PET-OMat-S (machine-learned potential) gives Li2TaNbO6 (R3) a cell volume (hexagonal axes) of 327.9 Å³ and a number of atoms in the cell of 30.

DFT (r2SCAN) gives LaCuH3 (Pm-3m) a cell volume (Z = 1) of 52.30 Å³.

SCAN+rVV10 gives BaSrGe4P4 (P2/m) a cell volume of 225.6 Å³ and a number of formula units Z of 1.

DFT-PBEsol gives Mo2GaB2 (Pmmn) a cell volume of 109.4 Å³ and a number of atoms in the cell of 10.

DFT (r2SCAN) gives stannite CuZn2GaSe4 a cell volume of 356.3 Å³ and a number of atoms in the cell of 16.

DFT (r2SCAN) gives KLiZnO2 (C2/m) a cell volume of 254.2 Å³ and a number of formula units Z of 4.

DFT (r2SCAN) gives Au2AgAl (P4/mmm) a cell volume of 66.68 Å³ and a number of atoms in the cell of 4.

HSE06+D3(BJ) gives InGa3Te2S2 (P3m1) a cell volume (8 atoms) of 205.0 Å³ and a volume per atom of 25.62 Å³.